DFT results

| crystal | theory | remark | Cahill-Pohl minimum thermal conductivity at 300 K [W/(m K)] | Cahill-Pohl minimum thermal conductivity at high temperature [W/(m K)] | longitudinal speed of sound [km/s] | transverse speed of sound [km/s] |
|---|---|---|---|---|---|---|
| amorphous 55.5In2O3-26.4Ga2O3-18.2SnO2 (mol%) | r2SCAN+rVV10 | a learned potential made the glass | 0.92 | 1.0 | 5.02 | 2.56 |
| a-Ge30Te38Se32 | r2SCAN+rVV10 | a learned potential made the glass; its conductivities tend to be high | 0.25 | 0.25 | 2.22 | 1.21 |
| amorphous 63HfO2-37SiO2 (mol%) | r2SCAN+rVV10 | a learned potential made the glass | 0.89 | 0.98 | 4.62 | 2.54 |
| amorphous Ga43Sn42Zn9Al6 oxide | r2SCAN+rVV10 | a learned potential made the glass | 1.0 | 1.1 | 5.37 | 2.80 |
| amorphous 63.3SiO2-13Al2O3-23.7MgO (mol%) | r2SCAN+rVV10 | a learned potential made the glass | 1.2 | 1.4 | 6.31 | 3.64 |
| a-Sb18Se53S29 | r2SCAN+rVV10 | a learned potential made the glass; its conductivities tend to be high | 0.26 | 0.26 | 2.17 | 1.14 |
| a-Ge27Si5Se47Te21 | r2SCAN+rVV10 | a learned potential made the glass; its conductivities tend to be high | 0.25 | 0.26 | 2.21 | 1.22 |
| a-Ge25Sb5Te53S17 | r2SCAN+rVV10 | a learned potential made the glass; its conductivities tend to be high | 0.26 | 0.27 | 2.32 | 1.28 |
| a-Sb35Ag7Se58 | r2SCAN+rVV10 | a learned potential made the glass; its conductivities tend to be high | 0.28 | 0.29 | 2.38 | 1.26 |